Computed values

According to r2SCAN+rVV10, cubic Rb<sub>3</sub>SbS<sub>3</sub> (No. 198) has an average electron effective mass of 2.00 m_e.
According to r2SCAN+rVV10, monoclinic Pu<sub>2</sub>UTl<sub>2</sub>Se<sub>6</sub> (No. 12) has an average electron effective mass of 2.50 m_e.
According to DFT-r2SCAN, monoclinic CdCsAsO<sub>4</sub> (No. 11) has an average electron effective mass of 0.43 m_e.
According to r2SCAN+rVV10, monoclinic C<sub>6</sub>H<sub>4</sub>Br<sub>2</sub> (No. 14) has an average electron effective mass of 2.60 m_e.